Ba6SrCa5 in Cmmm; r2SCAN meta-GGA; rms Fermi velocity ⟨v_F²⟩^(1/2) 3.27 ×10⁵ m/s; max. plasma freq. 1.90 eV